First-principles data

We ran r²SCAN on rhombohedral Bi1 In2 O6 Sc1 [R3, #146] and found that its elastic modulus c15 is 7.4 GPa. We ran r²SCAN on orthorhombic B4 Ta2 Zr1 [Immm, #71] and found that its Zr-site Vzz is 2.90 ×10²¹ V/m², its electric field gradient asymmetry η at the zirconium nucleus is 0.28, its Zr quadrupolar coupling constant CQ (absolute value) is 12.4 MHz, its highest Zr NQR frequency is 3.65 MHz, its Ta-site Vzz is 10.3 ×10²¹ V/m² and its electric field gradient asymmetry η at the tantalum nucleus is 0.31. When cubic ordered Mo3Ge0.5Si0.5 [Pm-3, #200] is calculated with r²SCAN, the interband ε2 at 0.5 eV is 83, the interband ε2 at 0.75 eV is 40, the interband ε2 at 1 eV is 34, the interband ε2 at 1.25 eV is 29, the interband ε2 at 1.5 eV is 27 and the interband ε2 at 2 eV is 32. We ran r2SCAN+rVV10 on a film of cubic RbBr (100) on rhombohedral IrF3 (10-11) and found that its interfacial work of separation is 0.627 J/m², its minimum atom–atom distance between film and substrate is 2.44 Å and its interface dipole potential step ΔV is -4.10 eV. When orthorhombic Ag1 Ca1 Ti5 [Cmc2_1, #36] is calculated with r²SCAN (remark: the magnetic order is undecided), the magnetization M is 0.00 Bohr magnetons per atom. When cubic F6 Ga1 Lu1 [Fm-3m, #225] is calculated with r²SCAN, the E_above_hull is 32 meV atom⁻¹, the atomisation energy per atom is 5.17 eV per atom and the density is 4.61 g/cc. When amorphous Si70Zn24Al6 oxide is calculated with r2SCAN+rVV10 (remark: a learned potential made the glass; this method failed its lab check; its conductivities tend to be low), the thermal conductivity at 600 K from Allen-Feldman theory is 0.939 W m-1 K-1. When PtSnS [P213] is calculated with r²SCAN, the valence-band separation Ev1 − Ev2 is 0.20 eV. When an ε-FeSi-type NiSi(0 0 1) slab (film 8.9 angstroms in thickness) is calculated with HSE06, the work function φ is 4.84 eV. Experiment gives NiSi (Pnma) a work function of 4.7 eV. When monoclinic B2 O5 Sr2 [P2_1/c, #14] (at T = 600 K) is calculated with r²SCAN, the median free path of the heat carriers is 10 nm, the median phonon group velocity (heat-carrying modes) is 2.8 km/s and the thermal-conductivity-weighted median phonon lifetime is 3.7 ps. When Li2HfTiPt2In2 [P-4m2] is calculated with r²SCAN, the shortest Li–In bond length is 2.72 Å, the shortest Li–Ti bond length is 2.72 Å, the shortest Pt–In bond length is 2.76 Å, the shortest Ti–Pt bond length is 2.76 Å and the shortest Hf–Pt bond length is 2.79 Å. We ran r²SCAN on Nd2Be2SiO7 [P-421m] and found that its highest lattice vibrational frequency is 1078 cm-1, its maximum longitudinal phonon frequency at the Gamma point is 1075 cm-1, its average phonon frequency ⟨ω⟩ is 465 cm-1, its equivalent Debye temperature for the first phonon frequency moment is 892 K, its max. phononic bandgap width is 65 cm-1 and its vibrational energy at 0 K is 86.5 meV atom⁻¹. We ran r2SCAN+rVV10 on monoclinic ordered Sr0.5Ca0.5SbAs [Pm, #6] and found that its rigidity modulus is 26.6 GPa, its tensile modulus is 66.5 GPa, its Poisson's ratio is 0.25, its density is 5.31 g/cc, its bulk modulus B is 42.8 GPa and its elastic anisotropy index Aᵁ is 0.55. When orthorhombic Co1 La3 O7 [Cmcm, #63] is calculated with r2SCAN+U, the average QTAIM charge of La is 2.15 e, the average QTAIM charge of Co is 1.74 e and the average QTAIM charge of O is -1.17 e. When tetragonal Bi1 N1 Sn1 Sr2 [P4/mmm, #123] is calculated with HSE06, the calculated electronic band gap Eg with SOC included is 0.00 eV. When hexagonal Ag1 Au6 Zn6 [P6/mmm, #191] is calculated with r²SCAN, the DOS at EF with SOC is 0.27 per eV per atom.